TaAs in I41md was studied in SevenNet-0+D3(BJ) (machine-learned potential), where its volume of the conventional unit cell (8 atoms) equals 136.4 Å³.

BaFCl in No. 129 was studied in AM05, where its cell volume V (Z = 2) equals 140.6 Å³.

aluminium arsenate in No. 109 was studied in DFT (PBE), where its unit-cell volume (Z = 4) equals 224.4 Å³.

Within r2SCAN meta-GGA, Rb3K4Mg8Ga8(NO)F48·H2O in No. 1 is found to have a volume of the conventional unit cell (76 atoms) of 1075 Å³.

Within r2SCAN meta-GGA, Sc3InN2 in No. 194 is found to have a unit-cell volume of 181.7 Å³ and a number of formula units Z of 2.

CaLaAl in No. 166 was studied in r2SCAN meta-GGA, where its unit-cell volume (hexagonal axes, 18 atoms) equals 561.1 Å³.

IrPt3Cu2Al3 in No. 25 was studied in DFT (PBEsol), where its unit cell volume (Z = 1) equals 144.6 Å³.

Within DFT (PBEsol), TiSi3Ge4 in No. 6 is found to have a unit cell volume of 152.6 Å³ and a number of formula units Z of 1.

Within r2SCAN meta-GGA, CrMn2Fe5 in I4/mmm is found to have a cell volume of 197.1 Å³ and a number of formula units Z of 2.

MgSbF5 in No. 15 was studied in r2SCAN meta-GGA, where its conventional cell volume (Z = 4) equals 398.2 Å³.

Within r2SCAN meta-GGA, U2Fe3Al in P63/mmc (remark: doubtful) is found to have a volume of the unit cell of 186.1 Å³ and a number of atoms in the cell of 12.

GeSi5 in Pbam was studied in r2SCAN meta-GGA, where its unit cell volume equals 506.4 Å³ and its number of atoms in the cell equals 24.

TaW in No. 74 was studied in EAM (force field), where its volume of the conventional unit cell (Z = 4) equals 134.7 Å³ and its volume per atom equals 16.83 Å³.

Within r2SCAN meta-GGA, Pb2SnZr3O9 in No. 65 is found to have a unit cell volume of 431.7 Å³ and a number of atoms in the cell of 30.

SbAsSe4 in Cm was studied in r2SCAN+D3(BJ), where its conventional cell volume (24 atoms) equals 629.8 Å³ and its volume per atom equals 26.24 Å³.

Sn2CSi2 in R3m was studied in SevenNet-0 (machine-learned potential), where its volume of the unit cell (hexagonal axes, Z = 6) equals 625.1 Å³.

Within DFT-LDA, Li2MgGeTe4 in No. 82 is found to have a volume of the unit cell of 477.1 Å³ and a number of formula units Z of 2.

Within r2SCAN meta-GGA, TiSi2 in Fm-3m is found to have a unit cell volume of 208.2 Å³ and a number of atoms in the cell of 12.

Within MACE-MPA-0 (machine-learned potential), BaHf2O5 in No. 12 is found to have a volume of the unit cell (48 atoms) of 732.9 Å³.

Within N12, Zr6AlGaP in P-6 is found to have a conventional cell volume of 176.8 Å³, a number of atoms in the cell of 9 and a volume per atom of 19.64 Å³.

Within PW91, Ru6Ge2Si in No. 174 is found to have a volume of the conventional unit cell (Z = 1) of 128.9 Å³.

GaB2P2Sb in No. 156 was studied in PET-OMAD-S (machine-learned potential), where its unit-cell volume (Z = 1) equals 98.03 Å³.

Fe4CoIr7 in Cmmm was studied in MACE-MPA-0 (machine-learned potential) (remark: not the ground state), where its volume of the conventional unit cell (24 atoms) equals 323.4 Å³.

Within rev-vdW-DF2, Hf3TiSe8 in No. 166 is found to have a cell volume V (hexagonal axes) of 891.2 Å³ and a number of formula units Z of 3.